DFT results

rubidium ferrite (RbFeO2) [Pna2_1, no. 33], transition: Néel | HSE06 fit to orders, Monte Carlo | antiferromagnetic ordering temperature T_N by HSE06 total-energy mapping: 784 K